| Formula | Space group | Method | Result |
|---|---|---|---|
| P2SeS2 | No. 96 | r²SCAN | volume of the conventional unit cell 606.0 Å³; number of formula units Z 4 |
| Ti3GaN2 | No. 194 | r²SCAN | unit cell volume (Z = 2) 141.0 Å³ |
| rutile-type RuO2 | - | GGA-PBEsol | cell volume V 61.67 Å³; number of atoms in the cell 6; volume per atom 10.28 Å³ |
| BaGeF6 | No. 166 | r²SCAN+U | unit cell volume (hexagonal axes) 331.7 Å³; number of formula units Z 3 |
| body-centered cubic Ba | - | r²SCAN | cell volume 129.9 Å³; number of atoms in the cell 2; volume per atom 64.97 Å³ |
| CsRb2Ca2VMo2O12 | No. 15 | r²SCAN | unit cell volume (80 atoms) 1526 Å³ |
| HfNiSi2 | No. 31 | HSE12s | cell volume V (Z = 2) 111.6 Å³; volume per atom 13.94 Å³ |
| Sr2BiNbO6 | No. 38 | r²SCAN+rVV10 | volume of the conventional unit cell (20 atoms) 448.3 Å³; volume per atom 22.41 Å³ |
| Cs2AgRhF6 | Fm-3m | LAK | cell volume V (Z = 4) 705.5 Å³ |
| MgLi2GeSe4 | No. 121 | PET-MAD-S 1.6 (machine-learned potential) | cell volume (Z = 2) 385.0 Å³ |
| Bi4O7 | No. 2 | DFT-LDA | unit cell volume 330.4 Å³; number of atoms in the cell 22 |
| Cs2SeCl6 | Fm-3m | GGA-PBE | volume of the unit cell 1213 Å³; number of formula units Z 4 |